According to PBEsol, Fe4SeTe3 (No. 187) has a unit-cell volume of 133.9 Å³ and a number of formula units Z of 1.

According to PET-OMat-S (machine-learned potential), Mg7HgS2Te6 (Pm) has a volume of the conventional unit cell (16 atoms) of 507.2 Å³.

According to LDA, Ba2AgCd4Al3 (No. 115) has a unit-cell volume of 242.6 Å³, a number of formula units Z of 1 and a volume per atom of 24.26 Å³.

According to r²SCAN, MgHg7SSe7 (No. 156) has a unit cell volume of 459.5 Å³, a number of formula units Z of 1 and a volume per atom of 28.72 Å³.

At the vdW-DF3-opt2 level, Ti2CrAg (No. 123) shows a unit-cell volume (4 atoms) of 61.25 Å³.

According to r²SCAN, 9R-ZnS (R3m) has a unit cell volume (hexagonal axes) of 352.4 Å³ and a number of formula units Z of 9.

According to r²SCAN+rVV10, Sc4GeTe3 (No. 221) has a conventional cell volume (Z = 1) of 192.2 Å³.

According to r²SCAN+U, CsFeF4 (No. 123) has a volume of the unit cell of 102.1 Å³ and a number of atoms in the cell of 6.

At the r²SCAN level, indium sesquiselenide (No. 157) shows a volume of the unit cell (Z = 2) of 302.3 Å³.

At the SOGGA level, La8As4Sb3P (No. 139) shows a conventional cell volume of 953.5 Å³, a number of formula units Z of 2 and a volume per atom of 29.80 Å³.

At the revPBE+D3(BJ) level, mixed-valence perovskite CsAuBr3 shows a volume of the conventional unit cell (Z = 4) of 695.5 Å³ and a volume per atom of 34.78 Å³.

At the PET-OMat-S (machine-learned potential) level, Cd3TiRh4 (P4/mmm) shows a unit cell volume of 130.3 Å³ and a number of atoms in the cell of 8.

According to vdW-DF-cx, Pd5GeSb (P4/mmm) has a unit cell volume of 112.1 Å³, a number of atoms in the cell of 7 and a volume per atom of 16.01 Å³.

According to SevenNet-l3i5 (machine-learned potential), Mg3ZnF8 (No. 12) has a cell volume V of 276.8 Å³ and a number of formula units Z of 2.

According to r²SCAN, LiCu2Zn2Al7 (P4/mmm) has a conventional cell volume (12 atoms) of 177.0 Å³.

According to r²SCAN+U, MnSi2O5 (C2/c) has a cell volume V (Z = 4) of 311.0 Å³ and a volume per atom of 9.720 Å³.